tetragonal Al4PdNiFe2 [No. 123] / r²SCAN+rVV10 / volume per atom 12.6 Å3/atom
alpha-MnS / r²SCAN / net spin moment 0.00 μ_B/atom
tetragonal CuZrSi2 (100) surface [No. 129], top layer CuZrSi2, then CuZrSi2 / r²SCAN / surface energy 2.00 J/m2
orthorhombic Ga2AuCu [No. 44] / r²SCAN / Fermi-level density of states 0.26 per eV per atom
tetragonal VFeSbO6 [No. 102] / r²SCAN+U / lowest zone-center optical phonon frequency 119 cm-1
NbNiAuAl [P4mm] / r²SCAN / interband ε2 averaged over 800–2500 nm 23
Hf2TiS6 [C2/m], Nb on Hf's site / r²SCAN+rVV10 with HSE06 band edges / unpaired electron count at charge +1 0.00 / unpaired electron count at charge 0 1
wurtzite-stannite SnHgAg2Se4, conduction-band electrons / HSE06 + SOC / maximum PF/τ at 300 K 0.89 ×10¹⁰ W/(m K² s) / maximum PF/τ at 600 K 2.7 ×10¹⁰ W/(m K² s) / maximum PF/τ at 900 K 5.1 ×10¹⁰ W/(m K² s)